Computed values

Fr2NH5 (space group Cm)
functional: r2SCAN
effective mass of electrons: 0.99 m_0

C6H14N8O4 (space group P2_1/c)
functional: r2SCAN with spin–orbit coupling
spin splitting of the valence band: 0.00 meV
spin-splitting coefficient αVB: 0.00 eV Å
conduction-band spin splitting Δc: 0.00 meV
k-linear conduction-band spin-splitting coefficient: 0.00 eV Å

Ba4Sb2SiSe11 (space group Cmc2_1)
functional: r2SCAN+rVV10
E(VB) − E(VB−1): 0.02 eV

bismuth iridium oxide (Bi6IrO12) (space group R-3)
functional: r2SCAN
compression modulus: 76 GPa

Mn2PrGeSi (space group I4mm)
functional: r2SCAN
remark: 4f moments left out
maximum magnetic moment on an individual atom: 3.58 μ_B
magnetisation μ0M: 0.00 T
magnitude of the spin polarisation P at the Fermi energy: 0.00 %
ferromagnetic stabilization energy relative to the lowest competing magnetic order: -87 meV per magnetic atom

PdO2F2 (space group P-1), neutral O vacancy (site 1 of 2), 30-atom cell
functional: B3LYP
calculated largest gap near EF: 2.565 eV
calculated HOMO-LUMO gap: 2.565 eV

barium yttrium iron oxide (Ba6Y2Fe4O15) (space group P2/c)
functional: HSE06
calculated minimum direct energy gap: 4.07 eV

Ta4Ti2ZrHfGe4 (space group Amm2)
functional: MACE-MPA-0 (machine-learned potential)
remark: doubtful: the cell and its end members may not have kept one structure
ΔH_mix relative to HfTiTa2Ge2 (I4mm) and ZrTiTa2Ge2 (I4mm): 0.535 meV per atom

HfNb3CN3 (space group Amm2)
functional: SevenNet-l3i5 (machine-learned potential)
formation energy per atom: -1.09 eV atom⁻¹

sapphire (Al2O3), Mg_{Al}-Y_{Al} complex
functional: PBE0
binding energy (positive if bound) for (Mg_{Al}–Y_{Al})[+2] formed from Mg_{Al}[+1] + Y_{Al}[+1]: 0.23 eV
binding energy (positive if bound) for (Mg_{Al}–Y_{Al})[+1] formed from Mg_{Al}[0] + Y_{Al}[+1]: 0.41 eV
binding energy (positive if bound) for (Mg_{Al}–Y_{Al})[0] formed from Mg_{Al}[0] + Y_{Al}[0]: 0.42 eV
binding energy (positive if bound) for (Mg_{Al}–Y_{Al})[−1] formed from Mg_{Al}[−1] + Y_{Al}[0]: 0.02 eV

MgB2C2 (space group Pnnm)
functional: r2SCAN
αe: 0.604
e⁻ polaron binding energy: 46 meV
polaron-renormalized electron effective mass: 0.71 m_0
αh: 0.655
Eb (hole polaron): 50 meV
m_pol (holes): 0.96 m_0

Ca3CuZn3 (space group C2/m)
functional: r2SCAN
shear modulus G: 16.3 GPa
Young's modulus: 43.4 GPa
Poisson ratio: 0.33
ρ: 3.88 g cm⁻³
B: 42.1 GPa
universal anisotropy: 0.72